Calculated properties

Calculations on Ba4As2S [I-42d] with HSE06 + spin-orbit coupling yield an intrinsic carrier conc. (T = 900 K) of 3.7e+15 per cm³.